We ran r2SCAN on Sn6CoSc2 in Cmmm and found that its total spin moment is 0.00 μB/formula unit. When NbCoC2 in P4/nmm is calculated with r2SCAN, the total spin moment is 0.00 μB/formula unit. We ran RPBE on CoFe2Mn in P4mm (remark: another spin order may be lower) and found that its total spin moment is 7.91 μB/formula unit. We ran r²SCAN+rVV10 on Pt2Mn in Immm (remark: not the ground state) and found that its total spin moment is 4.15 μB/formula unit.